BaAg2InSn (I-4m2) was studied in PET-MAD-S 1.6 (machine-learned potential), where its shear modulus (Hill average) equals 14.16 GPa, its Young's modulus (Hill average) equals 38.49 GPa, its elastic constant C11 equals 69.18 GPa, its elastic constant C12 equals 19.72 GPa, its elastic constant C13 equals 45.02 GPa and its elastic constant C33 equals 62.48 GPa.
In experiments on VB2 (P6/mmm), the density is 5.1 g/cm³ (hexagonal, X-ray) and a = 2.998, c = 3.057 Å (AlB2 type). Within PBEsol, hexagonal vanadium diboride is found to have a density of 5.233 g/cm³, a mean distance to the nearest neighbour of 1.908 Å, a lattice constant a of 2.983 Å, a lattice constant c of 2.988 Å and a mean distance from the V site to its 12 nearest neighbours of 2.280 Å.
Pd12PtAg3 (P4/mmm, tetragonal) was studied in r2SCAN, where its nearest neighbours (Pd–Pd) equals 2.76 Å, its nearest neighbours (Pd–Pt) equals 2.76 Å and its nearest neighbours (Pd–Ag) equals 2.79 Å.
Na2AsH (I4mm) was studied in PBEsol, where its elastic constant C13 equals 8.67 GPa, its elastic constant C33 equals 38.26 GPa, its elastic constant C44 equals 6.62 GPa, its longitudinal speed of sound in a polycrystal equals 3.824 km/s and its elastic Debye temperature equals 254.5 K.
When BaY2F8 (monoclinic, C2/m) is measured, the thermal conductivity is 3.5 W/(m K) (300 K). BYF (BaY2F8) (P4/mmm, tetragonal) (300 K) was studied in r2SCAN, where its lattice thermal conductivity (a) equals 5.0 W/(m K), its lattice thermal conductivity (b) equals 5.0 W/(m K) and its lattice thermal conductivity (c) equals 3.6 W/(m K).
NiPtCu (P4/nmm, tetragonal) was studied in r2SCAN, where its plasma frequency equals 6.24 eV, its rms Fermi velocity equals 5.81 ×10⁵ m/s, its resistivity times mean free path equals 8.52 ×10⁻¹⁶ Ω m², its lowest plasma frequency equals 5.79 eV, its highest plasma frequency equals 6.46 eV and its resistivity times mean free path along best axis equals 7.46 ×10⁻¹⁶ Ω m².
Within derived from Eliashberg theory (on r2SCAN's linear response, with PBEsol's spin-orbit correction), La5SbTe4 (I4/m, tetragonal) (spin-orbit: if heavy) is found to have a depairing current density without defects of 0.00 MA/cm².
Within HSE06, C12H12N2O4S2 (C2/c) is found to have a theoretical band gap of 3.37 eV.
Within PBEsol, Al5P4As (Imm2) (remark: doubtful) is found to have a static dielectric constant of 10.7.
The (01-1) face of scandium digermanate (Sc2Ge2O7) (P-1, triclinic) was studied in r2SCAN (remark: perhaps lowered by a distortion), where its surface energy equals 0.86 J/m².
Within HSE06, Li2Tl3InBr6 (C2/m, monoclinic) is found to have a theoretical least direct gap of 2.44 eV, a theoretical band gap with spin-orbit coupling of 2.16 eV and a theoretical least direct gap with spin-orbit coupling of 2.31 eV.
AlInP2(100) [zincblende (110)] covered by CuAl2(101) was studied in r2SCAN+rVV10 with HSE06 band edges (remark: this method failed a lab check: a barrier's change between two metals on one substrate), where its electron barrier equals 1.01 eV and its hole barrier equals 1.18 eV.
Within r2SCAN with HSE06 band edges, crystalline Cu3Ir on amorphous HfO2 (remark: a learned potential made the glass; doubtful) is found to have a hole barrier of 3.122 eV.
Na4Tb3ScS8 (R-3m) was studied in r2SCAN, where its hole mass (in the ab plane) equals 0.68 m_e and its hole mass (along c) equals 3.6 m_e.
Within HSE06, CGe2Si5 (Pmm2, orthorhombic) is found to have a volume of 17.8 Å³ per atom.
Within r2SCAN, Ca3MgNp2N6 (C2/m, monoclinic) is found to have a formation energy of -1.39 eV per atom.